orthorhombic Rb<sub>2</sub>Pa<sub>2</sub>S<sub>5</sub> (space group Cmce) was studied in r2SCAN+rVV10, where its magnitude of the Pa spin magnetic moment with spin-orbit coupling equals 0.71 μ_B and its total spin moment M<sub>spin</sub> with spin–orbit coupling (SOC) equals 1.85 μB per formula unit.

Within DFT-r2SCAN, LuCm(PO4)2 (space group I-4m2) is found to have a magnitude of the Cm spin magnetic moment with spin-orbit coupling of 6.25 μ_B and a total spin moment M<sub>spin</sub> with spin–orbit coupling (SOC) of 6.84 μB per formula unit.

Within r2SCAN+rVV10, orthorhombic GdPoI (space group Pmmn) is found to have a magnitude of the Gd spin magnetic moment with spin-orbit coupling of 7.00 μ_B.

Within r2SCAN+rVV10, monoclinic AcNpN<sub>2</sub>I (space group P2<sub>1</sub>/m) is found to have a magnitude of the Np spin magnetic moment with spin-orbit coupling of 2.38 μ_B and a magnitude of the N spin magnetic moment with spin-orbit coupling of 0.12 μ_B.

Within r2SCAN+rVV10, rhombohedral Rb<sub>4</sub>NpPu<sub>3</sub>S<sub>8</sub> (space group R-3m) is found to have a magnitude of the Np spin magnetic moment with spin-orbit coupling of 3.42 μ_B, a magnitude of the Pu spin magnetic moment with spin-orbit coupling of 4.61 μ_B and a total spin moment M<sub>spin</sub> with spin–orbit coupling (SOC) of 18.41 μB per formula unit.

Within DFT-r2SCAN, hexagonal FeNi<sub>6</sub>Pt (space group P-6m2) is found to have a magnitude of the Fe spin magnetic moment with spin-orbit coupling of 3.26 μ_B, a magnitude of the Ni spin magnetic moment with spin-orbit coupling of 0.82 μ_B, a magnitude of the Pt spin magnetic moment with spin-orbit coupling of 0.39 μ_B and a total spin moment M<sub>spin</sub> with spin–orbit coupling (SOC) of 8.06 μB per formula unit.

Within r2SCAN+U, Cs2SrU2O7 (space group I4/mmm) is found to have a magnitude of the U spin magnetic moment with spin-orbit coupling of 0.80 μ_B.

Within r2SCAN+rVV10, trigonal FeTa<sub>2</sub>S<sub>4</sub> (space group P-3m1) is found to have a magnitude of the Fe spin magnetic moment with spin-orbit coupling of 3.07 μ_B.

monoclinic Na<sub>2</sub>LaNpS<sub>4</sub> (space group P2/m) was studied in DFT-r2SCAN, where its magnitude of the Np spin magnetic moment with spin-orbit coupling equals 3.52 μ_B.

Within DFT-r2SCAN, CrCo2Pt9 (space group P4/mmm) is found to have a magnitude of the Cr spin magnetic moment with spin-orbit coupling of 3.16 μ_B and a magnitude of the Co spin magnetic moment with spin-orbit coupling of 2.30 μ_B.

Within DFT-r2SCAN, monoclinic VMoSb<sub>4</sub> (space group Cm) is found to have a magnitude of the V spin magnetic moment with spin-orbit coupling of 1.28 μ_B and a magnitude of the Mo spin magnetic moment with spin-orbit coupling of 0.22 μ_B.

Within DFT-r2SCAN, trigonal KRhIO<sub>6</sub> (space group P312) is found to have a magnitude of the Rh spin magnetic moment with spin-orbit coupling of 0.49 μ_B and a total spin moment M<sub>spin</sub> with spin–orbit coupling (SOC) of 1.00 μB per formula unit.

MgMnPtO6 (space group P-31c) was studied in DFT-r2SCAN, where its magnitude of the Mn spin magnetic moment with spin-orbit coupling equals 2.38 μ_B, its magnitude of the Pt spin magnetic moment with spin-orbit coupling equals 0.25 μ_B, its magnitude of the O spin magnetic moment with spin-orbit coupling equals 0.20 μ_B and its total spin moment M<sub>spin</sub> with spin–orbit coupling (SOC) equals 1.10 μB per formula unit.